SevenNet-l3i5 (machine-learned potential) run on CoGeO3 (cobalt metagermanate) in R32 finished: cell volume (hexagonal axes, Z = 6) = 303.3 Å³
PET-MAD-S 1.6 (machine-learned potential) run on ordered Sn0.6Si0.4 in R-3m finished: cell volume V (hexagonal axes, 30 atoms) = 864.2 Å³
vdW-DF-cx run on cubic pyrochlore silver metaantimonate finished: unit cell volume (Z = 16) = 1099 Å³, volume per atom = 13.74 Å³
r2SCAN+D4 run on NbTeI3 in P2/c finished: unit cell volume = 732.8 Å³, number of atoms in the cell = 20
RPBE run on zinc-blende gallium(III) antimonide in F-43m finished: unit cell volume = 253.1 Å³, number of formula units Z = 4
DFT-r2SCAN run on BaNiSn3 in I4mm finished: conventional cell volume = 256.2 Å³, number of formula units Z = 2
DFT-r2SCAN run on CuZnSb in F-43m finished: cell volume (Z = 4) = 221.9 Å³
r2SCAN+rVV10 run on Mo2SbAs3Te4 in P3m1 finished: unit cell volume = 538.8 Å³, number of atoms in the cell = 20